First-principles data

zinc blende indium phosphide (space group F-43m) was studied in Vashishta (force field), where its conventional cell volume (8 atoms) equals 202.1 Å³.
Within r2SCAN+rVV10, K2AgYCl6 (space group P21/c) is found to have a conventional cell volume of 540.4 Å³ and a number of atoms in the cell of 20.
Within DFT-LDA, cubic cesium manganese fluoride (space group Pm-3m) (remark: not the ground state) is found to have a unit-cell volume (Z = 1) of 75.53 Å³ and a volume per atom of 15.11 Å³.
AlB2P3 (space group P3m1) was studied in rMS-RPBEl, where its unit-cell volume equals 87.63 Å³ and its number of formula units Z equals 1.
cubic BAs (space group F-43m) was studied in PET-OMat-S+D3(BJ) (machine-learned potential), where its conventional cell volume (Z = 4) equals 108.7 Å³.
Within DFT (PBEsol), CaHgPH (space group P63mc) is found to have a unit cell volume of 147.0 Å³, a number of atoms in the cell of 8 and a volume per atom of 18.37 Å³.
Within BEEF-vdW, Mo2SiGe (space group Pmmm) is found to have a volume of the unit cell of 60.72 Å³ and a number of atoms in the cell of 4.
Within DFT-LDA, TiZr3SSe7 (space group P3m1) is found to have a unit-cell volume of 264.0 Å³, a number of formula units Z of 1 and a volume per atom of 22.00 Å³.
Within PET-OMat-S (machine-learned potential), Ba4Tl3InSb4 (space group Cm) is found to have a conventional cell volume of 957.6 Å³, a number of formula units Z of 2 and a volume per atom of 39.90 Å³.
Within r2SCAN meta-GGA, InHf4N3 (space group P63/mmc) is found to have a unit cell volume of 226.1 Å³ and a number of atoms in the cell of 16.
Hf3P2S3 (space group P3m1) was studied in r2SCAN+rVV10, where its cell volume V equals 1308 Å³, its number of atoms in the cell equals 64 and its volume per atom equals 20.43 Å³.
Within SCAN+rVV10, CsZnInF6 (space group P312) is found to have a unit cell volume of 167.9 Å³ and a number of atoms in the cell of 9.
CoAgAs (space group I4/mmm) was studied in r2SCAN+rVV10, where its cell volume V equals 195.2 Å³ and its number of atoms in the cell equals 12.
Within r2SCAN meta-GGA, CeFeSi2 (space group P-1) is found to have a conventional cell volume of 136.8 Å³ and a number of atoms in the cell of 8.
zinc blende SnGe was studied in RPBE, where its volume of the unit cell equals 248.4 Å³ and its number of formula units Z equals 4.
Within r2SCAN meta-GGA, RbKBr2F2 (space group Cmcm) is found to have a unit-cell volume (24 atoms) of 609.1 Å³.